* TaCuZn<sub>2</sub> (P4/mmm): MACE-MPA-0 (machine-learned potential) formation enthalpy -0.05 eV per atom
* AgZn<sub>2</sub>GaSe<sub>4</sub> (I-42m): HSE formation enthalpy -0.72 eV per atom